We ran HSE on ordered In0.625Ga0.375 (Fmmm, orthorhombic) and found that its cell volume V (32 atoms) is 759.7 Å³.
When Rb2IBr (R-3m) is calculated with r2SCAN+rVV10, the unit cell volume (hexagonal axes) is 530.5 Å³ and the number of formula units Z is 3.
We ran GGA-PBEsol on CaCoNiSi2 (I-4, tetragonal) and found that its volume of the unit cell (Z = 8) is 586.5 Å³.
When ScHf3Ir2 (Pmc2_1, orthorhombic) is calculated with r²SCAN, the unit cell volume is 239.4 Å³, the number of formula units Z is 2 and the volume per atom is 19.95 Å³.
When Ag2AuCu5 (Amm2, orthorhombic) is calculated with r²SCAN, the unit cell volume is 220.0 Å³ and the number of atoms in the cell is 16.
When ScSb2 (P4/nmm, tetragonal) is calculated with HSEsol, the volume of the conventional unit cell (Z = 2) is 143.1 Å³.
We ran RPBE on hcp Cd (P63/mmc) and found that its volume of the conventional unit cell is 48.49 Å³ and its number of atoms in the cell is 2.
We ran r²SCAN on Si3C4 (Pna2_1, orthorhombic) and found that its cell volume is 424.5 Å³ and its number of atoms in the cell is 28.
We ran r²SCAN on CaAu2Zn (R-3m, rhombohedral) and found that its volume of the conventional unit cell (hexagonal axes) is 254.3 Å³ and its number of formula units Z is 3.
We ran r²SCAN on Ba3AgS3Cl (R3m, rhombohedral) and found that its unit-cell volume (hexagonal axes) is 752.6 Å³ and its number of formula units Z is 3.
When Sn2SiGe2 (R3m, rhombohedral) is calculated with PET-OMAD-S (machine-learned potential), the volume of the unit cell (hexagonal axes) is 799.0 Å³, the number of formula units Z is 6 and the volume per atom is 26.63 Å³.
We ran PBE+U on NaAgMnF6 (P4_2nm, tetragonal) and found that its unit cell volume is 263.7 Å³, its number of formula units Z is 2 and its volume per atom is 14.65 Å³.